According to N12, Pb4CdSnS6 (P-3m1) (remark: doubtful) has an effective mass of electrons of 0.19 m0.
According to r²SCAN+rVV10, NaInGeTe4 (I-4) has an effective mass of electrons of 0.40 m0.
According to r²SCAN+rVV10, CsBiGeCl6 (P312, trigonal) has an effective mass of electrons of 1.00 m0.
According to PBEsol, FrLiHgS2 (I-4m2) has an effective mass of electrons of 0.16 m0.